First-principles data

WC-type niobium nitride
functional: DFT-r2SCAN
unit cell volume (2 atoms): 21.70 Å³
volume per atom: 10.85 Å³

Mg$_{2}$(BO$_{3}$)F (space group Pnma, #62)
functional: DFT-r2SCAN
unit cell volume: 271.3 Å³
number of atoms in the cell: 28

Ru$_{9}$Ni (space group P-6m2, #187)
functional: BEEF-vdW
unit cell volume (10 atoms): 136.8 Å³

CsKAuP (space group Ama2)
functional: DFT (LDA)
unit cell volume (16 atoms): 467.0 Å³